First-principles data

tetragonal ordered ScAs0.5Sb0.5 in #123 by DFT-PBEsol → volume of the conventional unit cell 89.05 Å³, number of atoms in the cell 4
monoclinic RbCaVS4 in #11 by r2SCAN+rVV10 → volume of the conventional unit cell (14 atoms) 364.0 Å³, volume per atom 26.00 Å³